DFT results

lanthanum scandium oxide (LaScO3) (space group No. 187) (at 3 GPa) was studied in DFT (PBEsol), where its lowest optical phonon frequency at Γ (imaginary shown as negative) equals 125.0 1/cm, its average κ_L at 300 K equals 11.19 W m⁻¹ K⁻¹, its lattice thermal conductivity perpendicular to the c axis at 300 K equals 9.530 W m⁻¹ K⁻¹, its lattice contribution to the c-axis thermal conductivity at 300 K equals 14.49 W m⁻¹ K⁻¹ and its average κ_L at 300 K (isotopically pure) equals 11.19 W m⁻¹ K⁻¹.